Computed values

Calculations on C<sub>10</sub>H<sub>8</sub>Cl<sub>3</sub>N<sub>3</sub>OS (P-1) with r2SCAN+rVV10 yield an elastic tensor component C<sub>24</sub> of -0.1 GPa, an elastic tensor component C<sub>25</sub> of -1.3 GPa, an elastic tensor component C<sub>26</sub> of 1.2 GPa, an elastic tensor component C<sub>34</sub> of 3.8 GPa, an elastic tensor component C<sub>35</sub> of 6.3 GPa and an elastic tensor component C<sub>36</sub> of -1.7 GPa.
Calculations on Al<sub>8</sub>ZnIr<sub>2</sub> (C2/m) with r2SCAN yield an elastic tensor component C<sub>46</sub> of -5.8 GPa.